Computed values

According to DFT (PBE), Ta3VN4O4 (space group Cm) has a conventional cell volume of 317.9 Å³ and a number of formula units Z of 2.
According to DFT-LDA, galena (PbS) (space group Fm-3m) has a conventional cell volume (Z = 4) of 203.4 Å³.
According to rVV10, AsSCl (space group P-1) has a conventional cell volume (6 atoms) of 146.9 Å³.
According to DFT (PBEsol), GaNi3Ir4 (space group I4/mmm) has a cell volume (16 atoms) of 203.3 Å³.
According to r²SCAN+D4, AgLi (space group P4/mmm) has a cell volume V of 30.55 Å³ and a number of atoms in the cell of 2.
According to DFT (r2SCAN), Al2ZnAu7 (space group I4/mmm) has a volume of the unit cell of 354.2 Å³ and a number of atoms in the cell of 20.
According to DFT (r2SCAN), Cu2GeO4 (space group P4/nmm) has a unit cell volume of 172.9 Å³ and a number of formula units Z of 2.
According to DFT (r2SCAN), ZnBr3 (space group C2) has a cell volume V (Z = 4) of 522.2 Å³.
At the DFT (r2SCAN) level, IrThB4 (space group I4/mmm) shows a volume of the unit cell (24 atoms) of 274.8 Å³.
According to DFT (r2SCAN), CdO (space group R3m) has a volume of the conventional unit cell (hexagonal axes) of 488.6 Å³, a number of formula units Z of 15 and a volume per atom of 16.29 Å³.
According to DFT (r2SCAN), K2Sn2BiAs (space group Pmn21) has a unit cell volume of 421.6 Å³, a number of formula units Z of 2 and a volume per atom of 35.13 Å³.
At the r²SCAN+U level, Ni2CaO5 (space group P-1) shows a cell volume V of 177.6 Å³ and a number of formula units Z of 2.
At the r²SCAN+SOC level, CaSrBa2 (space group P4mm) shows a unit cell volume of 228.5 Å³, a number of formula units Z of 1 and a volume per atom of 57.13 Å³.
At the DFT (PBEsol) level, AlZn2Hf (space group P4/mmm) shows a unit cell volume (4 atoms) of 63.48 Å³.
According to DFT (r2SCAN), NbIrSi (space group Pnma) has a unit cell volume of 177.6 Å³ and a number of formula units Z of 4.
According to DFT (r2SCAN), Cs4RbSiBiAs2 (space group P21/m) has a unit cell volume (Z = 2) of 767.0 Å³ and a volume per atom of 42.61 Å³.
At the PET-OMat-S (machine-learned potential) level, Sn2Si2Ge (space group R3m) shows a volume of the unit cell (hexagonal axes) of 811.8 Å³ and a number of formula units Z of 6.
At the BLYP level, In4ZnMgO8 (space group F-43m) shows a volume of the conventional unit cell of 780.7 Å³, a number of formula units Z of 4 and a volume per atom of 13.94 Å³.
At the DFT (r2SCAN) level, AlMn8Ti6Hf (space group Pm-3m) shows a unit cell volume (16 atoms) of 238.4 Å³.
At the revTPSS level, TaNb2N3 (space group P-6m2) shows a volume of the unit cell (Z = 1) of 65.76 Å³.
At the MACE-MPA-0 (machine-learned potential) level, wurtzite MgSe (space group P63mc) shows a cell volume V (4 atoms) of 108.5 Å³ and a volume per atom of 27.12 Å³.
At the DFT (r2SCAN) level, HgCo5 (space group Cmmm) shows a unit-cell volume (Z = 2) of 148.8 Å³.
At the DFT (PBEsol) level, Ru2YBP (space group Cmcm) shows a volume of the unit cell of 293.8 Å³ and a number of atoms in the cell of 20.
According to DFT (PBEsol), MnHfBr6 (space group R-3) has a cell volume V (hexagonal axes) of 661.4 Å³, a number of formula units Z of 3 and a volume per atom of 27.56 Å³.
At the EAM (force field) level, bcc Au shows a volume of the unit cell of 33.91 Å³ and a number of atoms in the cell of 2.
At the vdW-DF-C09 level, SnHg2SiP4 (space group I-4) shows a cell volume of 370.6 Å³, a number of atoms in the cell of 16 and a volume per atom of 23.16 Å³.
At the DFT (PBE) level, GaInPSb (space group R3m) shows a volume of the conventional unit cell (hexagonal axes, 12 atoms) of 340.9 Å³ and a volume per atom of 28.41 Å³.
According to DFT (r2SCAN), MoNaLiSe4 (space group I-4) has a cell volume (14 atoms) of 450.9 Å³ and a volume per atom of 32.20 Å³.
At the DFT (r2SCAN) level, SrSc3InO2 (space group P4/nmm) shows a unit cell volume (Z = 2) of 268.4 Å³ and a volume per atom of 19.17 Å³.
According to DFT (r2SCAN), Cd4Pd13La6 (space group Im-3m) has a unit cell volume of 969.2 Å³ and a number of atoms in the cell of 46.
According to DFT (r2SCAN), Cu31S16 (space group P1) has a unit-cell volume (Z = 1) of 694.7 Å³.
According to DFT (PBEsol), rocksalt ZrS (space group Fm-3m) has a volume of the unit cell (Z = 4) of 137.3 Å³ and a volume per atom of 17.16 Å³.